First-principles data

1. barium hafnium chloride BaHfCl₆ [F4̄3m, no. 216]: r2SCAN+rVV10 unit cell volume (32 atoms) 929.3 Å³
2. Ti₄MnRh₃ intermetallic [P4/mmm, no. 123]: PET-OMat-S (machine-learned potential) unit cell volume 115.9 Å³, number of formula units Z 1, volume per atom 14.49 Å³
3. IrMo₂Te₄I₃ [P312, no. 149]: r2SCAN+D4 volume of the conventional unit cell (Z = 2) 600.4 Å³, volume per atom 30.02 Å³
4. CsTa3SnSb2 [C2/m]: r2SCAN+rVV10 unit cell volume 745.6 Å³, number of formula units Z 4
5. Nb₂V₂GeSi [P4mm, no. 99]: DFT (PBEsol) unit-cell volume 88.28 Å³, number of formula units Z 1, volume per atom 14.71 Å³
6. NaTl₃ intermetallic [Pm3̄m, no. 221]: DFT (PBEsol) cell volume 108.2 Å³, number of formula units Z 1, volume per atom 27.05 Å³
7. Cu₂MnSiSe₄ [I4̄2m, no. 121]: DFT (r2SCAN) unit cell volume (Z = 2) 346.4 Å³, volume per atom 21.65 Å³
8. Gd3BiO4Cl4 [Amm2]: DFT (r2SCAN) unit-cell volume 429.8 Å³, number of atoms in the cell 24, volume per atom 17.91 Å³